{"formula": "CaPt5Sb", "sg": "P-1", "case": "Sn substituting for Sb, 1 in 6", "xc": "HSE06", "substitution energy [eV]": 0.00}
{"formula": "strontium selenite (SrSeO3)", "sg": "Pnma, no. 62", "case": "Fe_{Se} center, 1/8 substitution", "xc": "r2SCAN+rVV10", "substitution energy [eV]": 0.65}
{"formula": "Sr2Zn4Ga3Ge", "sg": "C222", "case": "Al substituting for Ga (4-fold site), 1 in 9", "xc": "PBEsol", "substitution energy [eV]": 0.19}
{"formula": "Hf4ZrC4", "sg": "I4/m, no. 87", "case": "Si_{C} center, 1/16 substitution", "xc": "HSE06", "remark": "doubtful: it includes the strain energy of another functional's geometry", "substitution energy [eV]": 2.94}
{"formula": "Cs2AgVS4", "sg": "Fddd", "case": "Sn substituting for V, 1 in 4", "xc": "MACE-MPA-0 (machine-learned potential)", "substitution energy [eV]": 2.53}
{"formula": "In3O4", "sg": "I4_1/amd, no. 141", "case": "Sn_{In} center (4-fold site), 1/12 substitution", "xc": "PBEsol", "substitution energy [eV]": 0.17}
{"formula": "LuCuAs2", "sg": "P4/nmm", "case": "Mn substituting for Cu, 1 in 8", "xc": "vdW-DF-cx", "remark": "doubtful: it includes the strain energy of another functional's geometry", "substitution energy [eV]": 0.14}
{"formula": "Ba2GaSn6", "sg": "Fm-3m, no. 225", "case": "Ge_{Ga} center, 1/4 substitution", "xc": "PET-MAD-S 1.6 (machine-learned potential)", "substitution energy [eV]": 0.51}
{"formula": "In7P3As3Sb", "sg": "Imm2, no. 44", "case": "Te_{P} center (site 2 of 3), 1/6 substitution", "xc": "vdW-DF-C09", "remark": "doubtful: it includes the strain energy of another functional's geometry", "substitution energy [eV]": 0.48}
{"formula": "YbMgSn", "sg": "P31m, no. 157", "case": "In_{Sn} center (next to 3 Mg and 6 Yb), 1/9 substitution", "xc": "SevenNet-0 (machine-learned potential)", "substitution energy [eV]": 0.68}
{"formula": "InAt3", "sg": "C2/m, no. 12", "case": "Hg_{In} center, 1/8 substitution", "xc": "HSE06+D3(BJ)", "substitution energy [eV]": 1.87}
{"formula": "beta-yttrium disilicate", "case": "Sr_{Y} center, 1/6 substitution", "xc": "PBEsol", "substitution energy [eV]": 4.22}
{"formula": "HfNb2Cr2N5", "sg": "R3m, no. 160", "case": "Co_{Cr} center (site 1 of 2), 1/8 substitution", "xc": "PBEsol", "substitution energy [eV]": 1.27}
{"formula": "AlN", "sg": "Fm-3m", "case": "As substituting for Al, 1 in 27", "xc": "SCAN", "remark": "doubtful: it includes the strain energy of another functional's geometry", "substitution energy [eV]": 7.16}
{"formula": "NiAs-type aluminum arsenide", "sg": "P6_3/mmc, no. 194", "case": "Na_{Al} center, 1/18 substitution", "xc": "MACE-MPA-0 (machine-learned potential)", "substitution energy [eV]": 0.66}
{"formula": "Ta2Nb7", "sg": "C2/m, no. 12", "case": "W_{Nb} center (site 1 of 4), 1/28 substitution", "xc": "MACE-MPA-0 (machine-learned potential)", "substitution energy [eV]": -0.12}